hexagonal YCuO2 (10-10)/cubic Si (100) heterostructure
functional: r2SCAN+rVV10 with HSE06 band edges
valence band discontinuity ΔEv (positive if higher in YCuO2): -1.67 eV
conduction band discontinuity ΔEc (positive if higher in YCuO2): 1.14 eV

orthorhombic Cu2CdGeS4 (010)/rhombohedral Sb2Te3 (0001) heterostructure
functional: r2SCAN+rVV10 with HSE06 band edges
valence band discontinuity ΔEv (positive if higher in Cu2CdGeS4): -0.995 eV
conduction band discontinuity ΔEc (positive if higher in Cu2CdGeS4): 0.491 eV